Ta2RhPt [P4/mmm]; DFT (r2SCAN); highest ν<sub>NQR</sub>(Ta) 40.8 MHz; EFG V<sub>zz</sub> (Rh) -2.61 ×10²¹ V/m²; asymmetry parameter of the electric field gradient at Rh 0.00